## CdI2-type cobalt iodide
r2SCAN+U+rVV10 results
V_zz(Co): 8.46 ×10²¹ V/m²
η_Q(Co): 0.00
magnitude of the Co quadrupole coupling constant: 85.9 MHz
highest-frequency Co NQR line: 18.4 MHz
V_zz(I): -5.83 ×10²¹ V/m²
η_Q(I): 0.00

## SrGe4O9 (P321), electrons
r2SCAN + spin-orbit coupling results
S at carrier concentration 1e+18 cm⁻³ and T = 600 K: -460 uV/K
S at carrier concentration 1e+19 cm⁻³ and T = 600 K: -266 uV/K
S at carrier concentration 1e+20 cm⁻³ and T = 600 K: -102 uV/K

## tetragonal Hf1 Ni1 Y1 (P4/nmm, #129)
DFT (r2SCAN) results
V_zz(Y): -1.90 ×10²¹ V/m²
η_Q(Y): 0.00
V_zz(Hf): 10.1 ×10²¹ V/m²
η_Q(Hf): 0.00
magnitude of the Hf quadrupole coupling constant: 820 MHz
highest-frequency Hf NQR line: 176 MHz

## cubic ordered BaHf₀.₅Zr₀.₅Se₃ (Fm3̄m, #225)
r2SCAN+rVV10 results
effective mass of electrons: 0.24 m₀